Simulation summary

Compound; Space group; System; Functional; Result
V4SnC2As; P-6m2; -; r2SCAN; "electric field gradient Vzz at Sn -27.5 ×10²¹ V/m²; electric field gradient asymmetry η at the tin nucleus 0.00; electric field gradient Vzz at C 0.27 ×10²¹ V/m²; electric field gradient asymmetry η at the carbon nucleus 0.00; electric field gradient Vzz at As -10.3 ×10²¹ V/m²; electric field gradient asymmetry η at the arsenic nucleus 0.00"
Ta8Rh; I4/mmm; -; r2SCAN; "λep 0.53; partial λ of the lowest three phonon branches relative to λ_tot 22 %; superconducting transition temperature 1.3 K; Tc (anisotropic) 1.4 K; McMillan Tc 1.5 K; superconducting transition temperature from the Allen–Dynes formula 1.5 K"
NaF3; R-3m; -; PBEsol; enthalpy of formation -1.3 eV atom⁻¹
ekanite (Ca2ThSi8O20); -; 300 K; r2SCAN; phonon frequency below which 90% of the heat is carried 614 cm-1